Simulation summary

Calculations on PtScSi in Pnma with r2SCAN meta-GGA yield a thermal expansion at 300 K (a) of 10.5 ppm/K, a thermal expansion at 300 K (b) of 8.9 ppm/K and a thermal expansion at 300 K (c) of 6.9 ppm/K.
Calculations on YAB (YAl3(BO3)4) in R32 with r2SCAN meta-GGA yield a thermal expansion at 300 K (a) of 1.5 ppm/K, a thermal expansion at 300 K (b) of 1.5 ppm/K and a thermal expansion at 300 K (c) of 9.8 ppm/K. In the lab, YAl3(BO3)4 (R32) shows a linear thermal expansion coefficient of 3.88 10⁻⁶/K (single crystal, along a) and a linear thermal expansion coefficient of 12.5 10⁻⁶/K (single crystal, along c).
With r2SCAN meta-GGA, we obtain for Al$_8$C$_7$Zr in R$\bar{3}$m a thermal expansion at 300 K (a) of 4.9 ppm/K, a thermal expansion at 300 K (b) of 4.9 ppm/K and a thermal expansion at 300 K (c) of 7.9 ppm/K.
With r2SCAN meta-GGA, we obtain for TiNiSi-type CoGeMn a thermal expansion at 300 K (a) of 16.0 ppm/K, a thermal expansion at 300 K (b) of 13.4 ppm/K and a thermal expansion at 300 K (c) of 8.0 ppm/K.
Calculations on bismuth tantalate in Pnna with r2SCAN meta-GGA yield a thermal expansion at 300 K (a) of 4.7 ppm/K, a thermal expansion at 300 K (b) of 2.8 ppm/K and a thermal expansion at 300 K (c) of 2.5 ppm/K.
With r2SCAN meta-GGA, we obtain for GeO$_8$Ti$_3$ in C222 a thermal expansion at 300 K (a) of 3.5 ppm/K, a thermal expansion at 300 K (b) of 6.8 ppm/K and a thermal expansion at 300 K (c) of 4.1 ppm/K.
Calculations on HfCuSiAs in P4/nmm with r2SCAN meta-GGA yield a thermal expansion at 300 K (a) of 10.3 ppm/K, a thermal expansion at 300 K (b) of 10.3 ppm/K and a thermal expansion at 300 K (c) of 12.0 ppm/K.